Calculated properties

r2SCAN+rVV10 run on Hf3Ru3As2Te (space group P-62m) finished: crystal density = 12.27 g cm⁻³, E_compound − E_competing phases = 128 meV/atom, cohesive energy (E_coh) = 6.14 eV/atom, DOS at EF = 0.31 per eV per atom
DFT-r2SCAN run on MgNi6As4 (space group P-6m2) finished: hyperbolic spectral bandwidth Δ(ħω) = 0.00 eV, average imaginary part of the interband relative permittivity (800–2500 nm) = 44
r2SCAN+rVV10 shifted to the HSE06 gap run on CaSb4Te7 (space group P-3m1) finished: long-wavelength index of refraction = 5.06, clamped-ion dielectric permittivity ε(∞) = 25.6, n(589 nm) = 5.20, birefringence in the long-wavelength limit = 0.497, optical birefringence at 589 nm = 2.195, lowest photon energy with direct absorption coefficient α_dir ≥ 1 μm⁻¹ = 0.75 eV
DFT-r2SCAN run on HfNiGa4 (space group Cmcm) finished: electric field gradient Vzz at Hf = 15.5 ×10²¹ V/m², EFG asymmetry parameter η at the Hf site = 0.80, Hf quadrupolar coupling magnitude = 1263 MHz, maximum hafnium nuclear quadrupole resonance (NQR) frequency = 252 MHz, electric field gradient Vzz at Ni = -1.65 ×10²¹ V/m², EFG asymmetry parameter η at the Ni site = 0.14
r2SCAN+rVV10 run on C4H12N2O9SU (space group C2/m) finished: energy above the convex hull = 292 meV/atom, cohesive energy (E_coh) = 4.43 eV/atom, crystal density = 2.84 g cm⁻³, energy of formation including the spin-orbit interaction = -0.872 eV/atom
DFT-r2SCAN run on YRuAl11 (space group P-1), neutral Al vacancy (next to 10 Al), 26-atom cell finished: average displacement of first-nearest-neighbor atoms away from the defect site = -0.079 angstrom, maximum host-atom displacement = 0.216 angstrom
DFT-r2SCAN run on Be3CoSe4 (space group P-43m), temperature: 300 (remark: without scattering by spins) finished: maximum directional lattice thermal conductivity at room temperature from the Boltzmann transport equation with r2SCAN = 39.10 W/m·K, direction-averaged phonon thermal conductivity of the isotopically pure crystal at room temperature from the Boltzmann transport equation with r2SCAN = 46.46 W/m·K, κ_lat along the a axis at room temperature from the phonon Boltzmann equation in r2SCAN = 39.10 W/m·K, lattice thermal conductivity along the b axis at room temperature (BTE, r2SCAN) = 39.10 W/m·K, c-axis κ_lat at room temperature from first-principles Boltzmann transport (r²SCAN) = 39.10 W/m·K
HSE06+SOC run on InTeSe3 (space group P21/m), n-type carriers finished: max. power factor/τ (T = 300 K) = 0.34 ×10¹⁰ W/(m K² s), max. power factor/τ (T = 600 K) = 0.32 ×10¹⁰ W/(m K² s), max. power factor/τ (T = 900 K) = 0.41 ×10¹⁰ W/(m K² s)
DFT-r2SCAN run on SrCaO2 (space group I41/amd) finished: modulus of rigidity (G) = 68 GPa, E = 167 GPa
r2SCAN+rVV10 run on In2GeTe6 (space group C2/c) finished: electric field gradient Vzz at In = 11.5 ×10²¹ V/m², EFG asymmetry parameter η at the In site = 0.66, In quadrupolar coupling magnitude = 214 MHz, maximum indium nuclear quadrupole resonance (NQR) frequency = 34.4 MHz, electric field gradient Vzz at Ge = -3.71 ×10²¹ V/m², EFG asymmetry parameter η at the Ge site = 0.29
r2SCAN+rVV10 run on Mg2CdZnSe4 (space group I-42m) finished: calculated VBM–CBM gap = 2.23 eV
r2SCAN+DMFT at 600 K with a fixed double counting run on Ba2Fe3PdGe4 (space group P42/mcm), double counting: fixed, bands: r2scan, kelvin: 600 finished: magnetic-ion PDOS normalized to the total DOS at the poorer DMFT gap edge (0 when the gap is absent or determined by a wide band) = 0.00 %
DFT-r2SCAN run on RbCoPu2S4 (space group Cmcm) finished: Fermi-level DOS including spin-orbit effects = 0.27 per eV per atom
DFT-PBEsol run on W2MnPtNi2 (space group P4mm) (remark: not the ground state) finished: average DOS within approximately ±0.2 eV of the Fermi level = 0.926 states/eV per atom, spin polarization around the Fermi energy = 18.60 %, arithmetic mean of the Voigt and Reuss shear moduli = 96.09 GPa, E_VRH = 256.8 GPa, elastic stiffness c11 = 487.2 GPa, elastic stiffness c12 = 128.0 GPa
DFT-HSE06 run on Cs3YF6 (space group I4/mmm) finished: clamped-ion dielectric permittivity ε(∞) = 2.02, optical refractive index = 1.42, birefringence δ = 0.032, sub-bandgap reflectance = 0.030, electronic polarizability volume = 15.4 Å³ per formula unit
r2SCAN+rVV10 run on Mg2Ga2Se2S3 (space group P-3m1) finished: hole effective mass mh* in the (001) plane = 1.5 m₀
DFT-r2SCAN run on V3Mn8Ga (space group P3m1) finished: electron occupation of the 4p subshell per gallium atom = 2.8, barycentre of the filled part of the Ga 4p band referenced to the Fermi energy = -3.58 eV
RPBE run on Heusler Pd2TiSn (space group Fm-3m) finished: net magnetic moment μ = 0.00 μ_B/atom
r2SCAN+U+rVV10 shifted to the HSE06 gap run on Rb2ZnMnCl6 (space group Fm-3m) finished: long-wavelength index of refraction = 1.79, clamped-ion dielectric permittivity ε(∞) = 3.20, n(589 nm) = 1.82, constringence = 35, lowest photon energy with direct absorption coefficient α_dir ≥ 1 μm⁻¹ = 4.74 eV, calculated absorption onset relative to the band gap = 1.28 eV
DFT-r2SCAN run on Na3Mg2NpS6 (space group C2/m) finished: single-crystal elastic constant C11 = 95.5 GPa, single-crystal elastic constant C12 = 37.0 GPa, single-crystal elastic constant C13 = 27.3 GPa, single-crystal elastic constant C22 = 94.6 GPa, single-crystal elastic constant C23 = 27.9 GPa, single-crystal elastic constant C33 = 80.9 GPa
DFT-HSE06 run on AlAsO4 (space group I-4) finished: calculated Eg^dir = 6.61 eV
r2SCAN+rVV10 run on Pm-3m Fe4N(110) on P-3m1 BaMg2P2(0001) finished: minimum distance across the interface d_min = 2.29 angstrom, potential step due to the interface dipole = 1.08 eV
DFT-r2SCAN run on La2NiGa3 (space group Fmmm) finished: imaginary part of the interband dielectric function at 0.5 eV = 78, imaginary part of the interband dielectric function at 0.75 eV = 51, imaginary part of the interband dielectric function at 1 eV = 31, imaginary part of the interband dielectric function at 1.25 eV = 22, imaginary part of the interband dielectric function at 1.5 eV = 13, imaginary part of the interband dielectric function at 2 eV = 11
DFT-r2SCAN run on MgMn10N8 (space group C2/m) finished: electron occupation of the 3d subshell per manganese atom = 5.3, barycentre of the filled part of the Mn 3d band referenced to the Fermi energy = -3.69 eV, electron occupation of the 2p subshell per nitrogen atom = 4.4, barycentre of the filled part of the N 2p band referenced to the Fermi energy = -5.30 eV
DFT-PBEsol run on MgZnGeO4 (space group Cm), on the lattice of MgZnHfO4 (remark: doubtful: a control may not isolate what it is meant to, or may not be quite as described) finished: strong-absorption edge at α = 10 × 10⁴ cm⁻¹ = 3.010 eV, reflectivity R(λ = 589 nm) = 14.39 %, n(589 nm) = 2.194, absorption index k at 589 nm = 0.224, n(193 nm) = 2.011, absorption index k at 193 nm = 0.820
DFT-r2SCAN run on CsNaZrF6 (space group P312) finished: calculated Eg (direct) = 7.779 eV
PBEsol+DMFT run on MoWCoNi (space group P4/nmm), 1 + 1 superlattice finished: largest persistent d-electron local moment in the paramagnet = 0.405 μ_B, maximum instantaneous local moment of a d shell = 1.754 μ_B, mass enhancement m*/m = 1.514
DFT-r2SCAN run on TaNiPd2 (space group Pmmn) finished: ε′(633 nm) = 8.7, ε2 at 633 nm = 31
DFT-r2SCAN run on BaNbO2N (space group P4mm), at 300 K finished: intragrain lattice thermal conductivity along a for a grain size of 100 nm = 7.9 W/m·K, grain-interior phonon thermal conductivity parallel to b at 100 nm grain size = 7.9 W/m·K, lattice thermal conductivity κL of an individual 100 nm crystallite along the c axis = 4.5 W/m·K
r2SCAN+rVV10 run on LiNb2Cl6 (space group C2/m) finished: net magnetic moment μ = 0.00 μ_B/atom
DFT-r2SCAN run on Zr3MnB7 (space group Cmcm) finished: Zr 4d contribution to N(EF) in states per eV per Zr atom = 0.35, Mn 3d contribution to N(EF) in states per eV per Mn atom = 0.71, B 2p contribution to N(EF) in states per eV per B atom = 0.070
HSE06+SOC run on In0.4375Al0.5625As/In0.4375Al0.5625P heterojunction, (001) orientation, at the in-plane lattice constant of In0.875Ga0.125P finished: ΔEv (In0.4375Al0.5625As relative to In0.4375Al0.5625P) = 0.320 eV, calculated bandgap of In0.4375Al0.5625As = 1.600 eV, calculated bandgap of In0.4375Al0.5625P = 1.840 eV